formula & symmetry & system & functional & result \\
\hline
monoclinic ThSn$_{2}$O$_{6}$ & C2/m & - & r2SCAN shifted to the HSE06 gap & n(589 nm) at 22° from the a axis 1.91; principal index of refraction at λ = 589 nm with vibration direction 53° from c 1.93; n (E ∥ b, λ = 589 nm) 1.94 \\
ZrIrZn11 & C2/m & - & r2SCAN meta-GGA & cell volume per atom 15 Å³/atom \\
CaLaAgCu & F-43m & - & DFT (PBEsol) & lowest zone-centre optic mode frequency (negative when imaginary) 60.84 cm⁻¹; EPC constant λ 0.439; electron mean free path at 300 K 5.365 nm \\
tetragonal Ba$_{6}$Hf$_{5}$S$_{16}$ & I4/mmm & (100) facet, Ba$_{6}$Hf$_{5}$S$_{16}$-terminated, with Ba$_{6}$Hf$_{5}$S$_{16}$ beneath & r2SCAN+rVV10 & energy of occupied surface states above the valence band maximum 0.73 eV; directionally averaged tensile surface stress 1.0 N/m \\